Compound	Space group	System	Theory	Rate at which polar phonons scatter electrons in the pure crystal at 900 K [per ps]	Seebeck coefficient with 10¹⁹ electrons per cm³ at 900 K by AMSET [μV/K]
Ag2PdO3	#161	temperature: 900, bands: hse06, carriers: electrons, doping: 19	AMSET without the carriers' screening of phonons (r²SCAN's bands fitted to HSE06's, with spin-orbit coupling)	75.0	-546